First-principles data

RPA@r²SCAN predicts that tetragonal TiWAl (space group I4mm) has a formation enthalpy of -0.10 eV per atom.
HSE06+SOC gives CB electrons in chalcopyrite InGaSb2 an absolute Seebeck coefficient S(T = 900 K) at doping level N = 1e+18 cm⁻³ of -248 uV/K, an absolute Seebeck coefficient S(T = 900 K) at doping level N = 1e+19 cm⁻³ of -205 uV/K and an absolute Seebeck coefficient S(T = 900 K) at doping level N = 1e+20 cm⁻³ of -160 uV/K.